{"formula": "chromium titanium telluride (CrTi2Te4)", "sg": "C2/m, No. 12", "case": "(110) facet, 10.8 Å film", "xc": "DFT (LDA)", "remark": "doubtful: it includes the strain energy of another functional's geometry", "surface energy [J/m²]": 0.85}
{"formula": "Fe-Pd compound Fe5Pd7", "sg": "P4/mmm, No. 123", "case": "(112) facet", "xc": "DFT-r2SCAN", "surface energy [J/m²]": 1.83}
{"formula": "La3Si3Cl2(51-2) surface", "sg": "C2/m, No. 12", "case": "outermost layer SiCl, subsurface La2Si2Cl", "xc": "r2SCAN+rVV10", "surface energy [J/m²]": 0.92}
{"formula": "AgCd2GaSe2S2(31-3) surface", "sg": "Cm, No. 8", "xc": "r2SCAN+rVV10", "surface energy [J/m²]": 0.43}
{"formula": "Ru-Zn-Al-Sn compound Ru4ZnAl2Sn", "sg": "P4/mmm, No. 123", "case": "(100) facet", "xc": "r2SCAN+rVV10", "surface energy [J/m²]": 2.33}
{"formula": "V-Mo compound VMo", "sg": "Fd-3m, No. 227", "case": "(110) facet", "xc": "DFT-r2SCAN", "surface energy [J/m²]": 2.91}
{"formula": "cubic perovskite strontium titanium oxide(110) surface", "xc": "r2SCAN+rVV10", "surface energy [J/m²]": 1.46}
{"formula": "KMg2Au3", "sg": "Cmcm", "case": "(100) surface", "xc": "DFT-r2SCAN", "surface energy [J/m²]": 0.63}